Calculated properties

According to r²SCAN, Mg1 O6 Pt1 Te1 [P-31c] (temp. 600 K) has a 50% thermal conductivity accumulation frequency of 97 cm⁻¹ and a 90% thermal conductivity accumulation frequency of 174 cm⁻¹. At the r²SCAN level, Cr5 Cs1 Se8 [C2/m] shows a vib. free energy (50 K) of 31 meV per atom, a vib. free energy (100 K) of 27 meV per atom, a vib. free energy (200 K) of 7 meV per atom, a vib. free energy (298 K) of -23 meV per atom, a vib. free energy (600 K) of -158 meV per atom and a vib. free energy (1000 K) of -396 meV per atom. At the r2SCAN+rVV10 level, Ba1 Hf4 S8 [R-3m] shows an ε_2 at 0.5 eV excluding the intraband (Drude) term of 4.5, an ε_2 at 0.75 eV excluding the intraband (Drude) term of 0.91, an ε_2 at 1 eV excluding the intraband (Drude) term of 0.29, an ε_2 at 1.25 eV excluding the intraband (Drude) term of 0.08, an ε_2 at 1.5 eV excluding the intraband (Drude) term of 0.03 and an ε_2 at 2 eV excluding the intraband (Drude) term of 0.06. According to PET-OMAD-S (machine-learned potential), ordered PbZnSe1.5Te0.5 [R3m] (fixed Cd2Zn2Se3Te cell) has a lowest ω_opt(Γ) (< 0 if imaginary) of -42.51 cm⁻¹.